{"compound": "HfPdGe", "space_group": "Pnma", "method": "r2SCAN meta-GGA", "conventional cell volume [Å³]": 201.1, "number of atoms in the cell": 12}